Computed values

We ran DFT-r2SCAN on NiAs-type AlAs (P63/mmc) and found that its phonon-limited resistivity at room temperature along the most conductive direction (r2SCAN, with any spin-orbit correction) is 29.29 μΩ·cm.
We ran DFT-r2SCAN on Li5Ni3N3 (P-62m) and found that its phonon-limited resistivity at room temperature along the most conductive direction (r2SCAN, with any spin-orbit correction) is 0.96 μΩ·cm.
When NbMoGaC (P63mc) (spin-orbit: if heavy) is calculated with DFT-r2SCAN, the phonon-limited resistivity at room temperature along the most conductive direction (r2SCAN, with any spin-orbit correction) is 27.63 μΩ·cm, the resistivity anisotropy ρ$_{max}$/ρ$_{min}$ (r2SCAN, with any spin-orbit correction) is 3.69, the r2SCAN Ziman electron-phonon resistivity at 77 K, SOC-corrected where applicable is 4.50 μΩ·cm, the d ln ρ$_{e}$-ph/dT at room temperature (r2SCAN, SOC-corrected where applicable) is 0.412 % per K, the r2SCAN Drude scattering time τ of electrons at room temperature, including any SOC correction is 6.5 fs and the ω$_{p}$ (r2SCAN + SOC correction, if any) is 4.54 eV.
When tetragonal V$_{8}$O (P4$_{2}$/mnm) is calculated with DFT-r2SCAN, the phonon-limited resistivity at room temperature along the most conductive direction (r2SCAN, with any spin-orbit correction) is 24.46 μΩ·cm.